DFT results

Task: estimate the DFT-r2SCAN result for ScCoAl in Amm2, orthorhombic.
Answer: Sc 3d orbital occupancy per atom 1.9, normalized first moment of the occupied Sc 3d projected density of states about EF -1.84 eV, Co 3d orbital occupancy per atom 7.8, normalized first moment of the occupied Co 3d projected density of states about EF -2.27 eV, Al 3p orbital occupancy per atom 2.6 and normalized first moment of the occupied Al 3p projected density of states about EF -3.06 eV

Q: What does DFT-r2SCAN give for La2Rh4ZnSi3 in P-4m2, tetragonal?
A: The La 5d orbital occupancy per atom is 2.2, the normalized first moment of the occupied La 5d projected density of states about EF is -2.88 eV, the La 4f orbital occupancy per atom is 0.2, the normalized first moment of the occupied La 4f projected density of states about EF is -2.09 eV, the Rh 4d orbital occupancy per atom is 8.4 and the normalized first moment of the occupied Rh 4d projected density of states about EF is -2.96 eV.

Task: estimate the DFT-r2SCAN result for MgPd6Sb2 in C2/m, monoclinic.
Answer: Pd 4d orbital occupancy per atom 9.4, normalized first moment of the occupied Pd 4d projected density of states about EF -3.09 eV, Sb 5s orbital occupancy per atom 1.6, normalized first moment of the occupied Sb 5s projected density of states about EF -10.39 eV, Sb 5p orbital occupancy per atom 3.4 and normalized first moment of the occupied Sb 5p projected density of states about EF -4.52 eV

Q: What does DFT-r2SCAN give for Y2RhGeSi in C2/m, monoclinic?
A: The Y 4d orbital occupancy per atom is 2.1, the normalized first moment of the occupied Y 4d projected density of states about EF is -2.35 eV, the Rh 4d orbital occupancy per atom is 8.4, the normalized first moment of the occupied Rh 4d projected density of states about EF is -2.99 eV, the Ge 4s orbital occupancy per atom is 1.3 and the normalized first moment of the occupied Ge 4s projected density of states about EF is -8.71 eV.

Q: What does r2SCAN+rVV10 give for C8H8AgN3O3 in P-1?
A: The Ag 4d orbital occupancy per atom is 9.9, the DOS-weighted average of E − E_VBM over occupied Ag 4d states is -1.52 eV, the C 2p orbital occupancy per atom is 2.7, the DOS-weighted average of E − E_VBM over occupied C 2p states is -5.40 eV, the O 2p orbital occupancy per atom is 4.8 and the DOS-weighted average of E − E_VBM over occupied O 2p states is -3.76 eV.

Task: estimate the DFT-r2SCAN result for Li2MgNpS4 in P2/m.
Answer: Np 6d orbital occupancy per atom 2.4, Np 5f orbital occupancy per atom 3.9, DOS-weighted average of E − E_VBM over occupied Np 5f states -0.80 eV, S 3p orbital occupancy per atom 4.9 and DOS-weighted average of E − E_VBM over occupied S 3p states -2.23 eV

Task: estimate the DFT-r2SCAN result for Ag2Se in Cmcm, orthorhombic.
Answer: Ag 4d orbital occupancy per atom 9.8, DOS-weighted average of E − E_VBM over occupied Ag 4d states -3.96 eV, Se 4p orbital occupancy per atom 4.8 and DOS-weighted average of E − E_VBM over occupied Se 4p states -3.14 eV

Task: estimate the DFT-r2SCAN result for YRh2Sn in P63/mmc, hexagonal.
Answer: Y 4d orbital occupancy per atom 1.9, normalized first moment of the occupied Y 4d projected density of states about EF -2.44 eV, Rh 4d orbital occupancy per atom 8.5, normalized first moment of the occupied Rh 4d projected density of states about EF -2.19 eV, Sn 5s orbital occupancy per atom 1.3 and normalized first moment of the occupied Sn 5s projected density of states about EF -8.13 eV

Q: What does DFT-r2SCAN give for Co4InAs3 in Imm2?
A: The Co 3d orbital occupancy per atom is 8.0, the normalized first moment of the occupied Co 3d projected density of states about EF is -1.89 eV, the In 5s orbital occupancy per atom is 1.3, the normalized first moment of the occupied In 5s projected density of states about EF is -5.78 eV, the In 5p orbital occupancy per atom is 2.0 and the As 4s orbital occupancy per atom is 1.6.

Task: estimate the r2SCAN+rVV10 result for KLiIn2I8 in P-3, trigonal.
Answer: K 3p orbital occupancy per atom 6.0, DOS-weighted average of E − E_VBM over occupied K 3p states -13.46 eV, In 5s orbital occupancy per atom 1.0, DOS-weighted average of E − E_VBM over occupied In 5s states -5.69 eV, In 5p orbital occupancy per atom 1.6 and I 5p orbital occupancy per atom 5.3

Task: estimate the DFT-r2SCAN result for Rb2NaCoH6 in Fm-3m, cubic.
Answer: Rb 4p orbital occupancy per atom 6.0, DOS-weighted average of E − E_VBM over occupied Rb 4p states -10.52 eV, Co 3d orbital occupancy per atom 7.9, DOS-weighted average of E − E_VBM over occupied Co 3d states -0.53 eV, H 1s orbital occupancy per atom 1.4 and DOS-weighted average of E − E_VBM over occupied H 1s states -2.41 eV

Task: estimate the r2SCAN+rVV10 result for C14H9IN4O2 in P-1, triclinic.
Answer: N 2p orbital occupancy per atom 2.8, DOS-weighted average of E − E_VBM over occupied N 2p states -5.42 eV, I 5p orbital occupancy per atom 4.9 and DOS-weighted average of E − E_VBM over occupied I 5p states -1.39 eV

Task: estimate the DFT-r2SCAN result for Ca3Zn4Ge2 in C2/m, monoclinic.
Answer: Zn 3d orbital occupancy per atom 10, normalized first moment of the occupied Zn 3d projected density of states about EF -7.53 eV, Ge 4s orbital occupancy per atom 1.7, normalized first moment of the occupied Ge 4s projected density of states about EF -8.50 eV, Ge 4p orbital occupancy per atom 4.3 and normalized first moment of the occupied Ge 4p projected density of states about EF -2.24 eV

Q: What does r2SCAN+rVV10 give for CaMn2Sb2 in P-3m1?
A: The Mn 3d orbital occupancy per atom is 5.4, the DOS-weighted average of E − E_VBM over occupied Mn 3d states is -3.78 eV, the Sb 5s orbital occupancy per atom is 1.7, the DOS-weighted average of E − E_VBM over occupied Sb 5s states is -9.76 eV, the Sb 5p orbital occupancy per atom is 4.6 and the DOS-weighted average of E − E_VBM over occupied Sb 5p states is -2.78 eV.

Q: What does DFT-r2SCAN give for Zn2In3Ga9 in Immm, orthorhombic?
A: The Ga 4s orbital occupancy per atom is 1.2, the normalized first moment of the occupied Ga 4s projected density of states about EF is -5.92 eV, the Ga 4p orbital occupancy per atom is 2.1 and the normalized first moment of the occupied Ga 4p projected density of states about EF is -3.97 eV.

Q: What does DFT-r2SCAN give for PdCu2Au3In3 in P-62m?
A: The In 5s orbital occupancy per atom is 1.2, the normalized first moment of the occupied In 5s projected density of states about EF is -6.44 eV, the In 5p orbital occupancy per atom is 2.4 and the normalized first moment of the occupied In 5p projected density of states about EF is -4.05 eV.